Within r2SCAN meta-GGA, Bi1 Na4 O8 Y3 (space group R$\bar{3}$m) is found to have an electron density of states mass of 3.4 m_e, an effective density of conduction states at 300 K of 1.6e+20 per cm³, a distance to the next conduction band of 0.40 eV, a hole mass of 1.8 m_e, a hole density of states mass of 7.9 m_e and an effective density of valence states at 300 K of 5.5e+20 per cm³. Al2 Ge2 Sc1 (space group P$\bar{3}$m1) was studied in r2SCAN meta-GGA, where its quadrupole coupling size (Al) equals 0.388 MHz, its highest NQR line (Al) equals 0.116 MHz and its field gradient Vzz (Ge) equals -0.03 ×10²¹ V/m². Within HSE06 + SOC, p-type carriers in Al2 C1 Te1 (space group I$\bar{4}$2d) is found to have a highest power factor over relaxation time (300 K) of 20 ×10¹⁰ W/(m K² s), a highest power factor over relaxation time (600 K) of 51 ×10¹⁰ W/(m K² s) and a highest power factor over relaxation time (900 K) of 77 ×10¹⁰ W/(m K² s). Within GGA-PBEsol, MnP-type IrSi (space group Pnma) is found to have a rise of the highest Raman-active line for 1% of linear compression of 30.0 cm⁻¹. Se2 W1 (space group P$\bar{6}$m2) was studied in r2SCAN+rVV10, where its density equals 9.13 g/cm³, its energy above competing phases equals -612 meV/atom and its cohesive energy equals 5.21 eV/atom. When Se2 W1 (P63/mmc) is measured, the cohesive energy is 5.13 eV per atom (heats of formation). When Se2 W1 (hexagonal, P63/mmc) is measured, the density is 9.2 g/cm³ (298 K). Cu4 Ga2 Mg1 Ni1 S8 (space group I$\bar{4}$m2) (wavelength: 555, thickness: 200) was studied in r2SCAN meta-GGA, where its least plasma energy over polarisations equals 0.58 eV, its ratio of the second-greatest to the greatest of the three principal plasma energies equals 1, its width of the clear window above the lowest plasmon equals 0.00 eV, its reflectance at 555 nm equals 8 %, its plasmonic quality −ε1/ε2 at 555 nm equals 0.00 and its lightness L* equals 35. Al4 Ge2 La1 Ni1 (space group R$\bar{3}$m) ((0001) plane strained biaxially by -1%) was studied in MACE-MPA-0 (machine-learned potential), where its volume equals 20 Å³/atom. The (110) facet of C3 N2 Zr6 (space group C2/m) (d$_{slab}$ = 4.7 Å) was studied in HSE06 hybrid DFT, where its work function equals 2.9 eV. A native barium interstitial (Ba$_\text{i}$) in Ba2 Ge1 (space group Pnma) was studied in r2SCAN with HSE06 band edges (remark: further charges may be stable), where its transition level above valence band (+2/+1) equals 0.30 eV, its transition level below conduction band (+2/+1) equals 0.02 eV, its transition level above valence band (+1/0) equals 0.31 eV and its transition level below conduction band (+1/0) equals 0.00 eV. Within r2SCAN meta-GGA, As1 C1 Hf1 V1 (space group P6$_3$mc) is found to have a quadrupole coupling size (As) of 54.2 MHz and a highest NQR line (As) of 27.1 MHz. Within HSE06+D3, Li1 P5 (space group Pna2$_1$) is found to have a calculated least direct gap of 1.71 eV, a density of 2.55 g/cm³ and an energy above competing phases of -14 meV/atom. A substitutional sulfur impurity at the nitrogen site (S$_\text{N}$) in β-Ca$_3$N$_2$ was studied in HSE06 hybrid DFT (remark: further charges may be stable), where its transition level above valence band (+1/0) equals 1.70 eV and its transition level below conduction band (+1/0) equals 0.02 eV. Within r2SCAN+rVV10 with HSE06 band edges, R-3m PdCoO2(0001) on Ia-3 In2O3(100), fit 2 (remark: this method failed a lab check: a barrier's change between two metals on one substrate) is found to have an electron barrier of -0.0224 eV and a hole barrier of 2.63 eV. Within r2SCAN+rVV10, Se8 Ti1 V3 (space group R$\bar{3}$m) is found to have a shear modulus of 19.6 GPa, a Young's modulus of 50.2 GPa, a Poisson ratio of 0.28, a density of 5.40 g/cm³, a hydrostatic bulk modulus of 33.2 GPa and a universal anisotropy index of 3.8. Within r2SCAN+rVV10, Cl5 Na1 Rb1 Sc1 (space group C2/c) is found to have an energy above hull of 58 meV/atom, a cohesive energy of 3.95 eV/atom and a density of 2.42 g/cm³. Br6 Ca2 Sn1 (space group P$\bar{3}$1m) was studied in r2SCAN+rVV10 shifted to the HSE06 gap, where its refractive index at 589 nm (across c) equals 2.07 and its refractive index at 589 nm (along c) equals 2.00. Within r2SCAN meta-GGA, Pd14 Sc1 V1 (space group P4/mmm) is found to have a nearest neighbours (Pd–Pd) of 2.73 Å, a nearest neighbours (V–Pd) of 2.73 Å and a nearest neighbours (Sc–Pd) of 2.76 Å. H (space group Pa$\bar{3}$) (under an applied pressure of 2 GPa) was studied in HSE06+D3 (remark: doubtful: two programs disagree under rVV10), where its lowest optical phonon at the zone centre (negative if imaginary) equals 94.64 cm⁻¹. Cu3 Ga2 O12 Rh2 Y1 (space group Pn$\bar{3}$) was studied in HSE06 hybrid DFT, where its calculated band gap equals 1.1 eV. Within r2SCAN+rVV10, Br7 Mg2 Rb2 Tl1 (space group I4/mmm) is found to have an energy above hull of 27 meV/atom, a cohesive energy of 3.17 eV/atom, a density of 4.34 g/cm³ and a formation energy with spin-orbit coupling of -1.652 eV/atom. Ca2MgPt4Al3 (space group P-4m2) was studied in r2SCAN meta-GGA, where its states at Fermi level with spin-orbit coupling equals 0.37 per eV per atom and its cohesive energy with spin-orbit coupling equals 4.74 eV/atom. The (111) facet of MgCu4Sn-type LuMgNi$_4$ was studied in RPBE, where its adsorption energy of H by RPBE equals -0.72 eV, its adsorption energy of N by RPBE equals -0.63 eV and its adsorption energy of H less that of N by RPBE equals -0.09 eV. Within r2SCAN+U+rVV10, Br8 Co2 K1 Na1 (space group P1) is found to have a volume of 31 Å³/atom. La1 S3 Y1 (space group Pnma) (600 K) was studied in r2SCAN meta-GGA, where its frequency below which heat is carried (50%) equals 54 cm-1 and its frequency below which heat is carried (90%) equals 144 cm-1.